Task: estimate the r2SCAN+D3(BJ)-ATM result for cubic In4SnTe4 (space group Pa-3).
Answer: volume of the unit cell (Z = 8) 2467 Å³

Q: What does r2SCAN+U give for CaCo6O12 (space group P-1)?
A: The volume of the conventional unit cell (19 atoms) is 223.6 Å³.

Q: What does HISS give for orthorhombic TaRh2 (space group Cmcm)?
A: The unit-cell volume is 177.3 Å³ and the number of atoms in the cell is 12.

Q: What does rev-vdW-DF2 give for Ag (space group Im-3m)?
A: The conventional cell volume (2 atoms) is 35.36 Å³.